DFT results

Ca₃Ru₄Ge₄ (I4̄3m), Ga on the Ge site (Ga_Ge), 1/12 substitution by hybrid DFT (HSE06) -> substitution energy 0.6 eV
Pt₂CuAl (P4/mmm), Ag on the Al site (Ag_Al), 1/8 substitution by PET-OMat-S (machine-learned potential) -> substitution energy 2.4 eV
FeNiB (Pnma), O on the B site (O_B), 1/8 substitution by DFT (r2SCAN) (remark: doubtful) -> substitution energy 0.6 eV
PtTa₂Se₆, Mo on the Ta site (Mo_Ta) in a sheet, 1/6 substitution by r²SCAN+SOC (remark: doubtful: it includes the strain energy of another functional's geometry) -> substitution energy 1.5 eV
V2AlC MAX phase (P63/mmc), Se substituting for C, 1 in 8 by r²SCAN+SOC -> substitution energy 4.2 eV
GeSi₂ (Pm), Sb on the Si site (Sb_Si) (site 4 of 8), 1/16 substitution by SevenNet-0 (machine-learned potential) -> substitution energy 0.4 eV
WMoS2Te2 (Pm), Sb substituting for Te (site 2 of 4), 1 in 8 by hybrid DFT (HSE06) (remark: doubtful: it includes the strain energy of another functional's geometry) -> substitution energy 1.3 eV
LiRuPb2O6 (P21/c), N substituting for O (site 3 of 3), 1 in 24 by DFT (PBEsol) (remark: doubtful) -> substitution energy 3.2 eV
Ta₂Ru (P3̄m1), Os on the Ru site (Os_Ru), 1/12 substitution by hybrid DFT (HSE06) -> substitution energy 0.0 eV
La₄AgZn₃ (P4/mmm), Mg on the Ag site (Mg_Ag), 1/4 substitution by WC (remark: doubtful: it includes the strain energy of another functional's geometry) -> substitution energy 0.2 eV
Zr6C5 (C2/m), N substituting for C (site 1 of 3), 1 in 15 by r²SCAN+SOC (remark: doubtful: it includes the strain energy of another functional's geometry) -> substitution energy -2.0 eV
palladium silicide (P31m), Ni on the Si site (Ni_Si) (site 2 of 2), 1/9 substitution by AM05 (remark: doubtful: it includes the strain energy of another functional's geometry) -> substitution energy 2.6 eV
In₃AlAs₄ (Pm), Ge on the Al site (Ge_Al) (site 1 of 2), 1/4 substitution by DFT (PBEsol) (remark: doubtful) -> substitution energy 1.1 eV
TiCu2Al (Fm-3m), Ge substituting for Al, 1 in 8 by mBEEF (remark: doubtful: it includes the strain energy of another functional's geometry) -> substitution energy 0.8 eV
Ruddlesden–Popper Sr3Ti2O7 (I4/mmm), Re substituting for Sr (9-fold site), 1 in 12 by DFT (r2SCAN) -> substitution energy 8.4 eV
Ca₃Au₂Zn₂Sb₄ (P3̄m1), Lu on the Ca site (Lu_Ca) (12-fold site), 1/9 substitution by r²SCAN+SOC (remark: doubtful: it includes the strain energy of another functional's geometry) -> substitution energy 1.2 eV